Computed values

| Compound | Symmetry | Case | Functional | Electronic heat capacity coefficient γ [mJ/(mol K²)] |
|---|---|---|---|---|
| Ti4O5 | I4/m | +1% biaxial strain in the (001) plane | PBEsol+DMFT | 13.257 |